According to r2SCAN+rVV10, monoclinic RbNaTlSe2 [C2/m, monoclinic] has an energy above the convex hull of 70 meV per atom, an atomization energy per atom of 2.85 eV atom⁻¹, a density of states at the Fermi energy of 0.10 per eV per atom, a bare Sommerfeld coefficient of 1.15 mJ/(mol K²), a density ρ of 4.61 g/cc and a formation energy E_f calculated with spin–orbit coupling (SOC) of -0.899 eV atom⁻¹.
At the r2SCAN meta-GGA level, monoclinic Ti3Pt7 [C2/m, monoclinic] shows an energy above the convex hull of 16 meV per atom, an atomization energy per atom of 6.33 eV atom⁻¹, a density of states at the Fermi energy of 0.42 per eV per atom, a bare Sommerfeld coefficient of 9.8 mJ/(mol K²), a density ρ of 16.53 g/cc and a formation energy E_f calculated with spin–orbit coupling (SOC) of -0.926 eV atom⁻¹.
According to r2SCAN meta-GGA, wadsleyite (Mg2SiO4) has a molar heat capacity at constant volume at 50 K of 3.5 J/(mol K), a molar heat capacity at constant volume at 100 K of 26.6 J/(mol K), a molar heat capacity at constant volume at 200 K of 81.2 J/(mol K), a molar heat capacity at constant volume at 298 K of 114.8 J/(mol K), a molar heat capacity at constant volume at 600 K of 154.7 J/(mol K) and a molar heat capacity at constant volume at 1000 K of 166.6 J/(mol K). Measurements on Mg2SiO4 (Imma) find a heat capacity of 114.14 J/(mol K) (β, powder, 300 K, DSC).
According to r2SCAN meta-GGA, rhombohedral Y8C3NSe4 [R-3m, rhombohedral] has an energy above the convex hull of 4 meV per atom, an atomization energy per atom of 5.98 eV atom⁻¹, a density of states at the Fermi energy of 0.15 per eV per atom, a bare Sommerfeld coefficient of 5.9 mJ/(mol K²) and a density ρ of 5.64 g/cc.
According to PBEsol+DMFT, tetragonal Hf3Mn2Fe [P4/mmm, tetragonal] has a coefficient of the T-linear term in the electronic heat capacity of 19.932 mJ/(mol K²).
At the r2SCAN meta-GGA level, tetragonal Ni8Bi8SI [P4, tetragonal] shows an energy above the convex hull of 1 meV per atom, an atomization energy per atom of 3.45 eV atom⁻¹, a density of states at the Fermi energy of 0.52 per eV per atom, a bare Sommerfeld coefficient of 22.0 mJ/(mol K²), a density ρ of 9.23 g/cc and a formation energy E_f calculated with spin–orbit coupling (SOC) of -0.087 eV atom⁻¹.
At the r2SCAN meta-GGA level, orthorhombic Sc3Ir6Si5 [Pmmn, orthorhombic] shows an energy above the convex hull of 35 meV per atom, an atomization energy per atom of 6.64 eV atom⁻¹, a density of states at the Fermi energy of 0.36 per eV per atom, a bare Sommerfeld coefficient of 12.0 mJ/(mol K²), a density ρ of 11.23 g/cc and a formation energy E_f calculated with spin–orbit coupling (SOC) of -1.040 eV atom⁻¹.
At the PBEsol+DMFT level, orthorhombic FeNiSe2 [Pnnm, orthorhombic] shows a coefficient of the T-linear term in the electronic heat capacity of 27.648 mJ/(mol K²).
According to r2SCAN meta-GGA, hexagonal Nb4SiC2S [P-6m2, hexagonal] has an energy above the convex hull of 65 meV per atom, an atomization energy per atom of 6.84 eV atom⁻¹, a density of states at the Fermi energy of 0.42 per eV per atom, a bare Sommerfeld coefficient of 7.92 mJ/(mol K²) and a density ρ of 6.83 g/cc.
According to PBEsol+DMFT, W2NiAl3 [R-3m] (-4.5% uniaxial strain along [0001]) has a coefficient of the T-linear term in the electronic heat capacity of 5.790 mJ/(mol K²).
According to r2SCAN meta-GGA, hexagonal ZrTiCS [P-6m2, hexagonal] has an energy above the convex hull of 35 meV per atom, an atomization energy per atom of 6.69 eV atom⁻¹, a density of states at the Fermi energy of 0.22 per eV per atom, a bare Sommerfeld coefficient of 2.04 mJ/(mol K²) and a density ρ of 5.43 g/cc.
According to r2SCAN meta-GGA, tetragonal Mg2NiPd [P4/mmm, tetragonal] has an energy above the convex hull of 52 meV per atom, an atomization energy per atom of 3.43 eV atom⁻¹, a density of states at the Fermi energy of 0.29 per eV per atom, a bare Sommerfeld coefficient of 2.72 mJ/(mol K²) and a density ρ of 6.02 g/cc.